Calculated properties

r2SCAN+rVV10 run on YSbBr6 (C2, No. 5) finished: mdh* = 3.8 m₀, valence-band effective DOS at 300 K = 1.9e+20 per cm³, energy spacing of the two uppermost valence bands = 0.78 eV
r2SCAN+rVV10 run on Ca(NH3)(H5BN)2 (P2_1/c, No. 14) finished: mdh* = 3.3 m₀, valence-band effective DOS at 300 K = 1.5e+20 per cm³, energy spacing of the two uppermost valence bands = 0.00 eV
r2SCAN+U+rVV10 run on Mn2BrCl3 (C2/m, No. 12) finished: mdh* = 3.6 m₀, valence-band effective DOS at 300 K = 1.7e+20 per cm³, energy separation to the next valence band of the same spin = 0.07 eV
r2SCAN+rVV10 run on CaHAt2 (P-1) finished: mdh* = 2.2 m₀, valence-band effective DOS at 300 K = 8.3e+19 per cm³, energy spacing of the two uppermost valence bands = 0.00 eV
r2SCAN+rVV10 run on SnF4 (P21/c) finished: mdh* = 9.1 m₀, valence-band effective DOS at 300 K = 6.9e+20 per cm³, energy spacing of the two uppermost valence bands = 0.01 eV
r2SCAN+rVV10 run on MgGe2Br6 (C2/m, No. 12) finished: mdh* = 4.6 m₀, valence-band effective DOS at 300 K = 2.5e+20 per cm³, energy spacing of the two uppermost valence bands = 0.01 eV
r2SCAN+rVV10 run on GeH2I2 (C2/m, No. 12) finished: mdh* = 6.8 m₀, valence-band effective DOS at 300 K = 4.5e+20 per cm³, energy spacing of the two uppermost valence bands = 0.85 eV
r2SCAN+rVV10 run on GaSeCl (Pnnm, No. 58) finished: mdh* = 4.6 m₀, valence-band effective DOS at 300 K = 2.5e+20 per cm³, energy spacing of the two uppermost valence bands = 0.00 eV